| Formula | Space group | Functional | Result |
|---|---|---|---|
| RbIn2CrBr6 (rubidium indium chromium bromide) | P2_1/c, No. 14 | r2SCAN+U+rVV10 | site-resolved magnetic moment (Cr) 2.92 Bohr magnetons |
| PtAuF6 (platinum gold fluoride) | C2/c, No. 15 | r2SCAN meta-GGA | site-resolved magnetic moment (Pt) 0.03 Bohr magnetons; site-resolved magnetic moment (Au) 0.56 Bohr magnetons |
| BaCe2MnS5 (barium cerium manganese sulfide) | I4/mcm, No. 140 | r2SCAN meta-GGA | site-resolved magnetic moment (Ce) 0.98 Bohr magnetons |
| BaNiRhZn | R3m | r2SCAN meta-GGA | site-resolved magnetic moment (Ni) 0.28 Bohr magnetons; site-resolved magnetic moment (Rh) 0.15 Bohr magnetons |
| Ba3CeCrS6 | R-3c | r2SCAN+rVV10 | site-resolved magnetic moment (Ce) 0.97 Bohr magnetons |
| Gd2Ti3Ge4 | Pnma | r2SCAN meta-GGA | site-resolved magnetic moment (Gd) 7.12 Bohr magnetons |
| Ni-Au compound Ni5Au | Cmmm, No. 65 | r2SCAN meta-GGA | site-resolved magnetic moment (Au) 0.08 Bohr magnetons |
| BaCaEuSb2 (barium calcium europium antimonide) | Cmc2_1, No. 36 | r2SCAN+rVV10 | site-resolved magnetic moment (Eu) 6.93 Bohr magnetons |
| LaNiRhSbAs | P4/nmm | r2SCAN meta-GGA | site-resolved magnetic moment (Rh) 0.25 Bohr magnetons |
| Mn-Rh-Pt compound MnRh12Pt3 | P4/mmm, No. 123 | r2SCAN meta-GGA | site-resolved magnetic moment (Mn) 3.68 Bohr magnetons |
| KCaPuF6 (potassium calcium plutonium fluoride) | P-31c, No. 163 | r2SCAN+U | site-resolved magnetic moment (Pu) 4.39 Bohr magnetons |
| ThCo2Ge2 (thorium cobalt germanide) | I4/mmm, No. 139 | r2SCAN meta-GGA | site-resolved magnetic moment (Th) -0.05 Bohr magnetons; site-resolved magnetic moment (Co) 0.99 Bohr magnetons |
| GdSO3F | P2_1/m, No. 11 | r2SCAN meta-GGA | site-resolved magnetic moment (Gd) 6.84 Bohr magnetons |
| Sc-Co-Cu compound Sc2CoCu | P4/mmm, No. 123 | r2SCAN meta-GGA | site-resolved magnetic moment (Sc) -0.17 Bohr magnetons; site-resolved magnetic moment (Co) 1.40 Bohr magnetons |
| Mn2Te2Se | R-3m | r2SCAN+rVV10 | site-resolved magnetic moment (Mn) 4.08 Bohr magnetons; site-resolved magnetic moment (Te) -0.19 Bohr magnetons |
| NaLi2CeCl6 (sodium lithium cerium chloride) | R3, No. 146 | r2SCAN+U | site-resolved magnetic moment (Ce) 0.99 Bohr magnetons |
| Y6IrSn2 | P-62m | r2SCAN meta-GGA | site-resolved magnetic moment (Sn) -0.06 Bohr magnetons |
| Ta-Fe-Pt compound TaFe4Pt | F-43m, No. 216 | r2SCAN meta-GGA | site-resolved magnetic moment (Ta) -0.64 Bohr magnetons; site-resolved magnetic moment (Fe) 2.56 Bohr magnetons; site-resolved magnetic moment (Pt) 0.25 Bohr magnetons |
| La4ZnGe3 (lanthanum zinc germanide) | Pmm2, No. 25 | r2SCAN meta-GGA | site-resolved magnetic moment (Zn) 0.06 Bohr magnetons |
| Sc-V-Mn compound ScV4Mn5 | P4/mmm, No. 123 | r2SCAN meta-GGA | site-resolved magnetic moment (Sc) -0.38 Bohr magnetons |
| Mg30NbVO32 (magnesium niobium vanadium oxide) | P4/mmm, No. 123 | r2SCAN+U | site-resolved magnetic moment (Nb) 1.43 Bohr magnetons; site-resolved magnetic moment (V) -2.23 Bohr magnetons |
| Fe-Ni-Ir compound Fe2Ni5Ir2 | C2/m, No. 12 | r2SCAN meta-GGA | site-resolved magnetic moment (Fe) 3.10 Bohr magnetons; site-resolved magnetic moment (Ir) 0.45 Bohr magnetons |
| CeCo9Ge4 (cerium cobalt germanide) | I4/mcm, No. 140 | r2SCAN meta-GGA | site-resolved magnetic moment (Ce) 0.69 Bohr magnetons |
| Fe-Ni-Rh compound Fe14NiRh | Cmmm, No. 65 | r2SCAN meta-GGA | site-resolved magnetic moment (Ni) 1.06 Bohr magnetons; site-resolved magnetic moment (Rh) 0.93 Bohr magnetons |
| RbCe2S6 | Immm | r2SCAN+rVV10 | site-resolved magnetic moment (Ce) 0.54 Bohr magnetons |
| Mg2MnMoO6 (magnesium manganese molybdenum oxide) | P1, No. 1 | r2SCAN+U | site-resolved magnetic moment (Mn) 3.40 Bohr magnetons; site-resolved magnetic moment (Mo) 0.53 Bohr magnetons |
| La-Mn-Ga compound La2MnGa10 | I4/mmm, No. 139 | r2SCAN meta-GGA | site-resolved magnetic moment (La) -0.06 Bohr magnetons; site-resolved magnetic moment (Mn) 3.09 Bohr magnetons |
| Na2PbVBr6 (sodium lead vanadium bromide) | R3, No. 146 | r2SCAN+U+rVV10 | site-resolved magnetic moment (V) 2.60 Bohr magnetons |
| Mn2Ac2As2O3 | I4/mmm, No. 139 | r2SCAN meta-GGA | site-resolved magnetic moment (Mn) 3.64 Bohr magnetons; site-resolved magnetic moment (As) -0.15 Bohr magnetons |
| BaHgPaBr6 | P-31c | r2SCAN+rVV10 | site-resolved magnetic moment (Pa) 0.97 Bohr magnetons |
| Ba2YbB2O6Cl | P2_1/m, No. 11 | r2SCAN meta-GGA | site-resolved magnetic moment (Yb) 0.93 Bohr magnetons |
| Ra2VF6 (radium vanadium fluoride) | P2_1/c, No. 14 | r2SCAN+U | site-resolved magnetic moment (V) 2.23 Bohr magnetons |